{"compound": "CoFe3V2(PO4)6", "space_group": "P1", "method": "r2SCAN+U", "n-type DOS effective mass [m0]": 14, "CB effective density of states at 300 K [per cm³]": 1.4e+21, "ΔE to next CB (same spin) [eV]": 0.11, "opposite-spin CB edge relative to the overall CB minimum [eV]": 0.59, "effective mass (holes) [m0]": 38, "density of states effective mass of holes [m0]": 13}
{"compound": "TbAgAs2", "space_group": "Pnma", "method": "r²SCAN", "interband part of Im ε(ω) at a photon energy of 0.5 eV": 14, "interband part of Im ε(ω) at a photon energy of 0.75 eV": 12, "interband part of Im ε(ω) at a photon energy of 1 eV": 14, "interband part of Im ε(ω) at a photon energy of 1.25 eV": 19, "interband part of Im ε(ω) at a photon energy of 1.5 eV": 20, "interband part of Im ε(ω) at a photon energy of 2 eV": 20}